Calculated properties

We ran DFT (r2SCAN) on the ZnBeSe2 (110) surface (I-42d, no. 122) and found that its r2SCAN-calculated energy of nondissociative adsorption of H2 is -0.06 eV.